First-principles data

triclinic C$_{30}$H$_{26}$Cu$_3$N$_4$O$_{10}$ in P$\bar{1}$ by r²SCAN+rVV10 shifted to the HSE06 gap → RI at 589 nm (vibration direction 45° from b) 1.63, refractive index (589 nm, 53° from c) 2.11, 589 nm refractive index along an indicatrix axis inclined at 28° to a 2.57
tetragonal ThNBr in P4/nmm by r²SCAN+rVV10 → maximum phonon wavenumber 669 1/cm, ω$_{LO}$,max at Γ 630 1/cm, average phonon wavenumber 236 1/cm, first-moment Debye temperature 454 K, width of the widest forbidden frequency range between phonon bands 153 1/cm, vibrational energy at 0 K 44.0 meV per atom